crystal & space group & method & remark & result \\
\hline
Ba2TbAg5S6 & C2/m & r²SCAN & - & unit cell volume (Z = 2) 652.7 Å³; volume per atom 23.31 Å³ \\
NaInP & P$\bar{1}$ & SevenNet-l3i5 (machine-learned potential) & - & unit cell volume 156.0 Å³; number of formula units Z 2 \\
Co$_3$Ag & Pm$\bar{3}$m & PBE & - & unit cell volume 50.53 Å³; number of atoms in the cell 4; volume per atom 12.63 Å³ \\
Sc$_2$PCl$_3$ & P4/mmm & PET-MAD-S 1.6 (machine-learned potential) & - & unit cell volume 137.1 Å³; number of formula units Z 1 \\
NiCu7 & Fm-3m & r²SCAN & - & unit cell volume 361.0 Å³; number of atoms in the cell 32 \\
Ti$_2$Ir$_2$NiCuAl$_2$ & P$\bar{4}$m2 & MS-PBEl & - & unit cell volume (8 atoms) 109.9 Å³; volume per atom 13.74 Å³ \\
FrMnF$_3$ & R$\bar{3}$m & r²SCAN+U & - & unit cell volume (hexagonal axes, 45 atoms) 833.0 Å³ \\
ordered In$_{0.25}$Al$_{0.75}$P$_{0.75}$Sb$_{0.25}$ & P3m1 & r²SCAN & - & unit cell volume 191.0 Å³; number of atoms in the cell 8 \\
SiI4 & I-43m & HSE06+D3 & doubtful: two programs disagree under rev-vdW-DF2 & unit cell volume (Z = 2) 547.5 Å³ \\
ordered In$_{0.5}$Ga$_{0.25}$Al$_{0.25}$P$_{0.75}$Sb$_{0.25}$ & Cm & HSE06 & - & unit cell volume (16 atoms) 399.9 Å³ \\
palladium & - & HSE06 & - & unit cell volume (4 atoms) 59.67 Å³ \\
rhombohedral bismuth & - & r²SCAN & - & unit cell volume (hexagonal axes, 6 atoms) 220.2 Å³ \\
RbZn$_2$VMoO$_8$ & P2$_1$/c & r²SCAN+U & - & unit cell volume (52 atoms) 948.0 Å³; volume per atom 18.23 Å³ \\
Cs$_3$HgI$_3$ & R$\bar{3}$ & r²SCAN+rVV10 & - & unit cell volume (hexagonal axes) 2509 Å³; number of formula units Z 6 \\
TiNbCN & R3m & PW91 & - & unit cell volume (hexagonal axes, Z = 3) 126.8 Å³; volume per atom 10.57 Å³ \\
HfZr$_3$Sb$_2$ & P1 & PBEsol & - & unit cell volume 261.7 Å³; number of formula units Z 2; volume per atom 21.81 Å³ \\
Zr$_2$GeAs$_3$ & P$\bar{4}$m2 & r²SCAN & - & unit cell volume (Z = 1) 114.3 Å³ \\
CuHf$_2$P$_3$ & P$\bar{4}$m2 & OFR2 & - & unit cell volume 96.84 Å³; number of formula units Z 1 \\
Sr2InN & Pm & r²SCAN+rVV10 & - & unit cell volume 421.3 Å³; number of formula units Z 4 \\
BaAl & Pm-3m & MS-PBEl & - & unit cell volume (Z = 1) 72.58 Å³ \\
TiV$_3$CN$_3$ & Pm$\bar{3}$m & LDA & - & unit cell volume 68.75 Å³; number of formula units Z 1; volume per atom 8.594 Å³ \\
ordered Sr$_{0.5}$Ca$_{0.5}$BiF$_5$ & C2 & PBEsol & - & unit cell volume (28 atoms) 388.2 Å³ \\
Fe$_3$Pd & Fm$\bar{3}$m & r²SCAN & - & unit cell volume 206.2 Å³; number of formula units Z 4 \\
K$_8$Au$_2$OSe & Cmmm & r²SCAN & - & unit cell volume (24 atoms) 995.5 Å³; volume per atom 41.48 Å³ \\